Simulation summary

| compound | symmetry | theory | result |
|---|---|---|---|
| C<sub>4</sub>H<sub>4</sub>BaO<sub>6</sub> (barium tartrate) | No. 19 | r²SCAN+rVV10 shifted to the HSE06 gap | refractive index at 589 nm (along a) 1.70; refractive index at 589 nm (along b) 1.69; refractive index at 589 nm (along c) 1.63 |
| C<sub>21</sub>H<sub>21</sub>ClSn | No. 146 | r²SCAN+rVV10 shifted to the HSE06 gap | refractive index at 589 nm (across c) 1.85; refractive index at 589 nm (along c) 1.84 |
| C<sub>20</sub>H<sub>24</sub>N<sub>4</sub>O<sub>6</sub> | No. 2 | r²SCAN+rVV10 shifted to the HSE06 gap | refractive index at 589 nm (at 39° from c) 1.55; refractive index at 589 nm (at 41° from b) 1.76; refractive index at 589 nm (at 51° from c) 1.85 |
| LiHoP<sub>4</sub>O<sub>12</sub> (lithium holmium tetraphosphate) | No. 15 | r²SCAN shifted to the HSE06 gap | refractive index at 589 nm (along b) 1.61; refractive index at 589 nm (perpendicular to the bc plane) 1.61; refractive index at 589 nm (along c) 1.64 |
| Sr3TeO6 | P21/c | r²SCAN shifted to the HSE06 gap | refractive index at 589 nm (nearly perpendicular to the ab plane) 1.82; refractive index at 589 nm (along b) 1.84; refractive index at 589 nm (at 5° from a) 1.84 |
| CeH2I3 | P-1, no. 2 | r²SCAN+rVV10 shifted to the HSE06 gap | refractive index at 589 nm (at 47° from c) 1.84; refractive index at 589 nm (at 37° from a) 1.84; refractive index at 589 nm (at 4° from b) 1.97 |
| Cs<sub>2</sub>OsCl<sub>4</sub>F<sub>2</sub> | No. 139 | r²SCAN+rVV10 shifted to the HSE06 gap | refractive index at 589 nm (across c) 1.80; refractive index at 589 nm (along c) 1.70 |
| AlMoO(PO<sub>4</sub>)<sub>2</sub> | No. 130 | r²SCAN+U shifted to the HSE06 gap | refractive index at 589 nm (across c) 1.75; refractive index at 589 nm (along c) 1.82 |
| LiCuMg<sub>2</sub>O<sub>4</sub> | No. 15 | r²SCAN shifted to the HSE06 gap | refractive index at 589 nm (at 56° from c) 1.97; refractive index at 589 nm (at 16° from a) 2.64; refractive index at 589 nm (along b) 2.68 |
| K<sub>3</sub>NdSm<sub>2</sub>Te<sub>6</sub> | No. 12 | r²SCAN+rVV10 shifted to the HSE06 gap | refractive index at 589 nm (perpendicular to the ab plane) 2.61; refractive index at 589 nm (along b) 2.96; refractive index at 589 nm (along a) 2.96 |
| C<sub>15</sub>H<sub>10</sub>CsNO<sub>4</sub> | No. 4 | r²SCAN+rVV10 shifted to the HSE06 gap | refractive index at 589 nm (along b) 1.62; refractive index at 589 nm (at 16° from a) 2.13; refractive index at 589 nm (at 12° from c) 2.16 |
| BiZnInF<sub>6</sub> | No. 149 | r²SCAN shifted to the HSE06 gap | refractive index at 589 nm (across c) 1.77; refractive index at 589 nm (along c) 1.75 |